Crystal  Symmetry  Case  Method  Remark  Result
SrLiBiTe3  P21/m, no. 11  -  DFT (r2SCAN)  -  computed band gap Eg 1.5 eV
MgAgGaSe3  Cm, no. 8  -  r2SCAN0  -  V/N 25 Å³/atom
crystalline MoZrC2–HfSiO4 interface, with 2 O/nm² at the interface  -  -  r2SCAN with HSE06 band edges  a learned potential made the glass; doubtful  p-type barrier height 4.673 eV
TiMo(PO4)3  R3c, no. 161  -  r2SCAN+U  -  mass density 3.09 g/cm^3
PbIn2S4  Pnma, no. 62  -  Boltzmann equation in r2SCAN+rVV10  -  fractional contribution of intermode tunnelling to κph at T = 300 K from the phonon Boltzmann equation in r2SCAN 38.16 %; max/min LTC anisotropy at 300 K (DFT-r2SCAN + BTE) 1.73; smallest eigenvalue of the κL tensor at 300 K (r2SCAN-BTE) 0.60 W/(m K); average phonon linewidth-to-frequency ratio at 300 K from the Boltzmann transport equation with r2SCAN 6.07 %; isotropic average of the lattice thermal conductivity tensor at 300 K (Boltzmann transport, r2SCAN meta-GGA) 0.76 W/(m K); average lattice thermal conductivity at 300 K for a grain size of 20 nm (r2SCAN+rVV10) 0.628 W/(m K)
FeB-type HfSi  Pnma  +1.12% shear strain between [010] and [100]  DFT (r2SCAN)  -  frequency of the lowest Γ-point optical mode (negative values denote imaginary frequencies) 109.7 cm⁻¹
Sr2MgSb2  Cmc21, no. 36  hydrogen interstitial defect (H_i), growth conditions giving the lowest defect formation energy  r2SCAN+rVV10 with HSE06 band edges  -  defect formation enthalpy with the Fermi energy at midgap 1.38 eV
Ca3ScHf2P6  C2/m, no. 12  -  DFT (r2SCAN)  -  450 nm reflectance 33 %; 550 nm reflectance 40 %; 633 nm reflectance 39 %; 650 nm reflectance 39 %
Ir2Pd3  R-3m, no. 166  -  DFT (r2SCAN)  -  smallest iridium–iridium separation d_min 2.65 Å; nearest-neighbour bond length d(Ir–Pd) 2.74 Å; smallest palladium–palladium separation d_min 2.74 Å
BiScS3  P21/m, no. 11  -  r2SCAN+rVV10  with spin-orbit coupling  E_compound − E_competing phases 53 meV atom⁻¹
FeCo3Ni3  Cm, no. 8  -  EAM (force field)  without LO-TO splitting  maximum zone-center phonon frequency (no LO-TO splitting) 289 cm⁻¹
AmI2  P21/c, no. 14  -  r2SCAN+rVV10  -  maximum phonon frequency 122 cm⁻¹; zone-center wavenumber νLO of the highest longitudinal mode 122 cm⁻¹; first moment of the normalized phonon density of states 70 cm⁻¹; TD derived from the average phonon frequency 135 K; width of the largest phonon bandgap 0 cm⁻¹; ZPE 13.1 meV atom⁻¹
Sc2Hf3Co2  C2/m  -  DFT (r2SCAN)  -  resistivity × MFP, worst axis 81.1 ×10⁻¹⁶ Ω m²
LuCuSn  P63mc, no. 186  -  DFT (r2SCAN)  -  magnitude of the Cu quadrupole coupling constant 1.51 MHz; highest NQR transition frequency for Cu 0.754 MHz; electric field gradient (EFG) Vzz at tin nuclei 6.54 ×10²¹ V/m²; quadrupole asymmetry parameter for tin 0.00
KNaNdTaO5  P4/nmm  Mg on Nd's site, in the growth that favours it most  r2SCAN with HSE06 band edges  further charges may be stable  defect formation enthalpy with the Fermi energy at midgap 1.53 eV
Ag2SiSe3  P21/c, no. 14  -2.4% axial strain in the [010] direction  DFT (PBEsol)  -  frequency of the lowest Γ-point optical mode (negative values denote imaginary frequencies) 27.20 cm⁻¹